First-principles data

formula & symmetry & functional & remark & result \\
\hline
Ba₂LaGaTe₅ & P1̄ & r2SCAN+rVV10 & - & NN Ga–Te separation 2.57 Å; NN La–Te separation 3.16 Å; NN Ba–Te separation 3.48 Å \\
Cu₃Au₆Zn₂ & P1̄ & r²SCAN & - & Cu-3d N(E_F) per eV per Cu atom 0.098; Au-5d N(E_F) per eV per Au atom 0.074; Zn-3d N(E_F) per eV per Zn atom 0.006 \\
Sc₂Ti₃O₉ & Cmcm & r²SCAN & - & ρ 3.71 g/cm^3; crystal binding energy relative to isolated atoms 6.90 eV atom⁻¹ \\
full-Heusler Co₂FeGa(100)/monoclinic Al₂O₃(100) & - & r2SCAN+rVV10 with HSE06 band edges & this method failed a lab check: a barrier's change between two metals on one substrate & electron barrier height 1.82 eV; hole barrier height 4.82 eV \\